Computed values

copper titanium oxide Cu4Ti3O8 in P2/m, element: Li
functional: the filling of voids (a learned potential's choice of filling)
number of Li atoms inserted per formula unit: 1